compound & space group & functional & B$_0$ [GPa] \\
\hline
Ca$_2$Pt$_2$Ga$_3$Sn & Cm & DFT (r2SCAN) & 75 \\